r²SCAN+U run on Li2MgMnF6 (space group R3) (remark: the magnetic order is undecided) finished: total magnetic moment = 5.0 μB/formula unit
PW91 run on Sb₂RuAlO₆ (space group C2/m) (remark: another spin order may be lower) finished: total magnetic moment = 0.61 μB/formula unit
DFT-PBE run on Lu₂NiCd (space group Fm3̄m) finished: total magnetic moment = 0.00 μB/formula unit
r²SCAN+rVV10 run on Cs2ReI2Br4 (space group I4/mmm) finished: total magnetic moment = 0.00 μB/formula unit
SOGGA run on GdNbO₄ (space group I4₁/amd) (remark: other calculations of this phase find no net moment) finished: total magnetic moment = 7.00 μB/formula unit
DFT (r2SCAN) run on In₃N (space group Pm3̄m) finished: total magnetic moment = 0.00 μB/formula unit
DFT (r2SCAN) run on Fe₅GaGe₂ (space group I4/mmm) finished: total magnetic moment = 13.45 μB/formula unit
r²SCANh run on Ag₈Cd₄ZrSi₃S₁₆ (space group I4̄m2) finished: total magnetic moment = 0.00 μB/formula unit
DFT (r2SCAN) run on FeIr₂Mg₃ (space group P4/mmm) (remark: not the ground state) finished: total magnetic moment = 3.13 μB/formula unit
r²SCAN+U run on BaCo₂(PO₄)₂ (space group P3̄) finished: total magnetic moment = 0.00 μB/formula unit
DFT (r2SCAN) run on MgZn2-type TbTc₂ (remark: 4f moments left out) finished: total magnetic moment = 0.00 μB/formula unit
r²SCAN+rVV10 run on C₁₂H₁₂GdNaO₁₂ (space group C222₁) finished: total magnetic moment = 7.00 μB/formula unit